Simulation summary

- tetragonal MnPdAl₂ in P4/mmm: DFT-r2SCAN Mn-3d N(EF) per eV per Mn atom 0.74, Pd-4d N(EF) per eV per Pd atom 0.18, Al-3p N(EF) per eV per Al atom 0.24
- FeGe2 in I4/mcm, Al substituting for Fe, 1 in 8: DFT-PBEsol mean density of states in a window of roughly ±0.4 eV centred on EF 0.537 states/eV per atom, spin polarization around the Fermi energy -9.77 %, net magnetic moment of the simulation cell (spin only) 5.23 μ_B, highest spin magnetic moment among all atomic sites 1.650 μ_B
- Pnma CaZrO3(100) on P42/mnm RuO2(100): r2SCAN+rVV10 (remark: an idealized interface; this method failed its lab check) clamped-ion inverse interface capacitance 0.7 m²/F, EOT increase with ions held fixed 0.2 angstrom
- In2Al2As3Sb in R3m: HISS theoretical smallest valence-to-conduction band gap at the same k-point 0.674 eV, directional harmonic mean hole mass ⟨1/mh*⟩⁻¹ 0.193 mₑ
- rhombohedral LiYSe₂ in R3̄m: DFT-r2SCAN max. phonon frequency 314 cm⁻¹, highest longitudinal-optic mode frequency at the Brillouin zone centre 313 cm⁻¹, average phonon frequency ⟨ω⟩ 147 cm⁻¹, Debye temperature ΘD based on the mean phonon frequency ⟨ω⟩ 281 K, max. phononic bandgap width 0 cm⁻¹, energy of zero-point lattice vibrations 27.3 meV per atom
- monoclinic ZnMnAl₄Se₈ in C2: DFT-r2SCAN max. phonon frequency 397 cm⁻¹, highest longitudinal-optic mode frequency at the Brillouin zone centre 393 cm⁻¹, average phonon frequency ⟨ω⟩ 195 cm⁻¹, Debye temperature ΘD based on the mean phonon frequency ⟨ω⟩ 375 K, max. phononic bandgap width 83 cm⁻¹, energy of zero-point lattice vibrations 36.3 meV per atom
- BaCu in R-3m: r2SCAN+rVV10 Cu NQCC (absolute value) 28.7 MHz, highest nuclear quadrupole resonance frequency of copper 14.3 MHz
- HP2-silicon disulfide, (100) slab, terminated by 2 S over Si, from the bulk band edges: DFT-HSE06 CBM depth below vacuum 3.9 eV